Computed values

Formula	Space group	Functional	Remark	Result
Rh (110) [Fm-3m]/SiC (110) [F-43m] junction	-	r2SCAN+rVV10	-	shortest distance across the interface 2.06 Å; interface dipole Δ -0.86 eV
K2NaCrBr6	P21/c	r2SCAN+U+rVV10	-	magnetization M 0.30 μB per atom
Ag2GaSbS4	Pmn21	r2SCAN	without LO-TO splitting	highest optical phonon frequency at Γ 371 cm^-1
AlAgCu4	F-43m	LDA	-	electronic density of states near the Fermi level (within about 0.2 eV) 0.417 states/eV per atom
Cr3KS5	C2/m	r2SCAN	without LO-TO splitting	highest optical phonon frequency at Γ 388 cm^-1
Cd2TeSe	P3m1	r2SCAN+rVV10	-	first moment of the normalized cadmium partial phonon density of states 97 cm^-1; first moment of the normalized tellurium partial phonon density of states 110 cm^-1; first moment of the normalized selenium partial phonon density of states 139 cm^-1
Ca3Sr	C2/m	r2SCAN	metallic, and in good metals electrons carry most of the heat	B/G 2.19; longitudinal wave velocity 3.70 km s⁻¹; shear sound velocity 1.97 km s⁻¹; Debye velocity 2.20 km s⁻¹; T_Debye 183 K; minimum lattice thermal conductivity 0.33 W/m-K
CoLaN4Nb2	Cmcm	HSE06	-	computed Eg 0.00 eV